Cd8Te3Se4S (Cm, #8) | hybrid DFT (HSE06) | volume of the unit cell (32 atoms): 986.3 Å³